DFT results

CeHg2Co3F12 (C2/m) | r2SCAN+U | Co-projected spin moment magnitude from a calculation with spin-orbit coupling 2.64 μB | total spin moment (SOC included) 3.00 μB per formula unit
Rb2HgAuCl6 (C2/m) | r2SCAN+rVV10 | Au-projected spin moment magnitude from a calculation with spin-orbit coupling 0.40 μB
KAgPuCl5 (C2/c) | r2SCAN+U | Pu-projected spin moment magnitude from a calculation with spin-orbit coupling 4.56 μB | total spin moment (SOC included) 4.86 μB per formula unit
HgTcF5 (C2/c) | r2SCAN meta-GGA | Tc-projected spin moment magnitude from a calculation with spin-orbit coupling 1.62 μB
WCr2Ga (P4/mmm) | r2SCAN meta-GGA | W-projected spin moment magnitude from a calculation with spin-orbit coupling 0.70 μB | Cr-projected spin moment magnitude from a calculation with spin-orbit coupling 1.86 μB | total spin moment (SOC included) 2.88 μB per formula unit
Ti2FeNiIr2Ga2 (P-4m2) | r2SCAN meta-GGA | Fe-projected spin moment magnitude from a calculation with spin-orbit coupling 1.92 μB | Ni-projected spin moment magnitude from a calculation with spin-orbit coupling 0.00 μB | total spin moment (SOC included) 0.00 μB per formula unit
Ra2MgPuO6 (Fm-3m) | r2SCAN meta-GGA | Pu-projected spin moment magnitude from a calculation with spin-orbit coupling 1.87 μB
MnTaO4 (C2/m) | r2SCAN+U | Mn-projected spin moment magnitude from a calculation with spin-orbit coupling 3.25 μB